[time-dependent LDA] KPCl6 (space group R-3): energy of the dominant peak in the electron energy-loss spectrum from time-dependent DFT = 23.5 eV